Calculated properties

We ran HSE on Nb2TaK3O9 (#147) and found that its unit cell volume (30 atoms) is 458.4 Å³.
When CoAgF5 (#15) is calculated with r2SCAN+U, the unit cell volume (Z = 4) is 383.3 Å³.
We ran optB86b-vdW on SrHSeBr (#12) and found that its unit cell volume is 466.1 Å³ and its number of formula units Z is 4.
We ran MACE-MPA-0 (machine-learned potential) on Al3Cu3Ir2 (#187) and found that its unit cell volume (8 atoms) is 118.2 Å³.
When Pd (Fm-3m) is calculated with EAM (force field), the unit cell volume (4 atoms) is 58.88 Å³.
We ran r²SCAN on CsGeBiBr6 (#149) and found that its unit cell volume is 379.8 Å³ and its number of formula units Z is 1.
We ran GGA-PBEsol on BiIn2Au2 (#156) and found that its unit cell volume (5 atoms) is 123.7 Å³ and its volume per atom is 24.73 Å³.
We ran r²SCAN on Fe6NbGe6 (#191) and found that its unit cell volume is 176.9 Å³ and its number of formula units Z is 1.
We ran r²SCAN on CeSrK2O4 (#10) and found that its unit cell volume (8 atoms) is 141.0 Å³.
We ran MACE-MPA-0 (machine-learned potential) on monoclinic AlGaO3 (C2/m) and found that its unit cell volume is 193.5 Å³ and its number of atoms in the cell is 20.
We ran GGA-PBEsol on trilithium antimonide (#225) and found that its unit cell volume is 273.3 Å³ and its number of atoms in the cell is 16.
We ran HSE on Cs2PoF6 (#12) and found that its unit cell volume is 828.0 Å³, its number of atoms in the cell is 36 and its volume per atom is 23.00 Å³.
When BiSc4Te3 (#47) is calculated with GGA-PBEsol, the unit cell volume (Z = 1) is 199.4 Å³.
When LuLaSeS (#8) is calculated with GGA-PBEsol, the unit cell volume is 182.3 Å³, the number of atoms in the cell is 8 and the volume per atom is 22.79 Å³.
When PuKCO5 (#194) is calculated with GGA-PBEsol, the unit cell volume is 224.0 Å³ and the number of formula units Z is 2.
When BiLaO2Te (#107) is calculated with r2SCAN+D4, the unit cell volume (10 atoms) is 210.7 Å³.
We ran GGA-PBEsol on CdAgNaGeSe4 (#82) and found that its unit cell volume is 429.2 Å³ and its number of formula units Z is 2.
When zinc telluride (#216) is calculated with vdW-DF-C09, the unit cell volume (8 atoms) is 231.7 Å³ and the volume per atom is 28.96 Å³.
We ran rev-vdW-DF2 on potassium sulfhydrate (#25) and found that its unit cell volume is 61.90 Å³ and its number of formula units Z is 1.
When SrZnOSe (P63mc) is calculated with r2SCAN+rVV10, the unit cell volume is 162.8 Å³ and the number of atoms in the cell is 8.
When strontium dioxide (#139) is calculated with revPBE+D3, the unit cell volume is 85.08 Å³, the number of formula units Z is 2 and the volume per atom is 14.18 Å³.
When SnS2 (I-42d) is calculated with r²SCAN, the unit cell volume is 345.1 Å³, the number of atoms in the cell is 12 and the volume per atom is 28.76 Å³.
We ran r²SCAN on InSm2Ge2 (#127) and found that its unit cell volume (Z = 2) is 238.6 Å³ and its volume per atom is 23.86 Å³.
When CuCoMn2Sb2 (#160) is calculated with PET-OMat-S (machine-learned potential), the unit cell volume (hexagonal axes, Z = 3) is 317.4 Å³.